Simulation summary

With r2SCAN, we obtain for Hf₃Fe₂Zn₃ (#189) a logarithmic volume derivative of the magnetic moment of 1.65 and a bulk modulus (K) of 117 GPa.
With r2SCAN, we obtain for Na₅CoO₂S (#123) a logarithmic volume derivative of the magnetic moment of 0.10 and a bulk modulus (K) of 40.0 GPa.
With r²SCAN+rVV10, we obtain for Gd6FeBi2 (P-62m) a logarithmic volume derivative of the magnetic moment of 0.05 and a bulk modulus (K) of 56.9 GPa.
Calculations on Y3Fe2Sn4 (P-1) with r2SCAN yield a logarithmic volume derivative of the magnetic moment of 0.55 and a bulk modulus (K) of 73.1 GPa.
Calculations on CaFeNiSi2 (I-4m2) with r2SCAN yield a logarithmic volume derivative of the magnetic moment of 2.41 and a bulk modulus (K) of 97.4 GPa.
Calculations on Ni₈Ru (#139) with r2SCAN yield a logarithmic volume derivative of the magnetic moment of 1.11 and a bulk modulus (K) of 217 GPa.
With r2SCAN, we obtain for YRh₃O₆ (#65) a logarithmic volume derivative of the magnetic moment of 1.77 and a bulk modulus (K) of 216 GPa.
Calculations on SrZnCo₂F₈ (#10) with r²SCAN+U yield a logarithmic volume derivative of the magnetic moment of 0.01 and a bulk modulus (K) of 58.7 GPa.
Calculations on MnIrGe (#189) with r2SCAN yield a logarithmic volume derivative of the magnetic moment of 0.58 and a bulk modulus (K) of 157 GPa.
With r2SCAN, we obtain for MnNiPd₆ (#123) a logarithmic volume derivative of the magnetic moment of 0.24 and a bulk modulus (K) of 172 GPa.
With r2SCAN, we obtain for Sr2Pt3O9 (I23) a logarithmic volume derivative of the magnetic moment of 0.03 and a bulk modulus (K) of 70.4 GPa.
With r2SCAN, we obtain for La4Au3Zn (Pmm2) a logarithmic volume derivative of the magnetic moment of -3.87 and a bulk modulus (K) of 62.0 GPa.
With r2SCAN, we obtain for Ti3RuTe6 (R-3) a logarithmic volume derivative of the magnetic moment of 4.41 and a bulk modulus (K) of 53.9 GPa.
Calculations on GdNiIn (P-62m) with r2SCAN yield a logarithmic volume derivative of the magnetic moment of 0.13 and a bulk modulus (K) of 89.4 GPa.
With r2SCAN, we obtain for Sc₂Zr₃In₃ (#47) a logarithmic volume derivative of the magnetic moment of 4.31 and a bulk modulus (K) of 83.0 GPa.
With r²SCAN+U, we obtain for Ag₂Ni₂F₇ (#227) a logarithmic volume derivative of the magnetic moment of 0.01 and a bulk modulus (K) of 104 GPa.
With r2SCAN, we obtain for Ti₅Pd₄In (#47) a logarithmic volume derivative of the magnetic moment of 1.12 and a bulk modulus (K) of 144 GPa.
With r2SCAN, we obtain for V₂CuAu (#99) a logarithmic volume derivative of the magnetic moment of 2.29 and a bulk modulus (K) of 144 GPa.
Calculations on Ti2Fe2Pt2GaAl (P-4m2) with r2SCAN yield a logarithmic volume derivative of the magnetic moment of 1.99 and a bulk modulus (K) of 175 GPa.
With r2SCAN, we obtain for FePd₂Au₂ (#139) a logarithmic volume derivative of the magnetic moment of 0.23 and a bulk modulus (K) of 164 GPa.
Calculations on La8Co2C (C2/m) with r2SCAN yield a logarithmic volume derivative of the magnetic moment of 3.62 and a bulk modulus (K) of 20.3 GPa.
With r2SCAN, we obtain for SrCrRuP₂ (#119) a logarithmic volume derivative of the magnetic moment of 0.57 and a bulk modulus (K) of 76.2 GPa.
Calculations on NbCo4B2 (Cmmm) with r2SCAN yield a logarithmic volume derivative of the magnetic moment of 1.34 and a bulk modulus (K) of 253 GPa.
Calculations on Ca2YSc (P4mm) with r2SCAN yield a logarithmic volume derivative of the magnetic moment of 0.98 and a bulk modulus (K) of 26.9 GPa.
Calculations on MoMnPd₄ (#123) with r2SCAN yield a logarithmic volume derivative of the magnetic moment of 0.43 and a bulk modulus (K) of 184 GPa.
Calculations on MoPt12Ga3 (P4/mmm) with r2SCAN yield a logarithmic volume derivative of the magnetic moment of 1.94 and a bulk modulus (K) of 243 GPa.
With r2SCAN, we obtain for LaNi₄Ir (#65) a logarithmic volume derivative of the magnetic moment of 3.60 and a bulk modulus (K) of 158 GPa.
Calculations on Zn₂NiSbO₆ (#11) with r²SCAN+U yield a logarithmic volume derivative of the magnetic moment of 2.22 and a bulk modulus (K) of 175 GPa.
Calculations on La₅ScMg₄ (#123) with r2SCAN yield a logarithmic volume derivative of the magnetic moment of 3.79 and a bulk modulus (K) of 34.2 GPa.
Calculations on LaYCo₂Si₄ (#38) with r2SCAN yield a logarithmic volume derivative of the magnetic moment of 17.7 and a bulk modulus (K) of 117 GPa.
With r2SCAN, we obtain for Sr₂GaIrO₆ (#12) a logarithmic volume derivative of the magnetic moment of 0.24 and a bulk modulus (K) of 181 GPa.
With r2SCAN, we obtain for Ta₅Mn₄Ni (#123) a logarithmic volume derivative of the magnetic moment of 2.33 and a bulk modulus (K) of 245 GPa.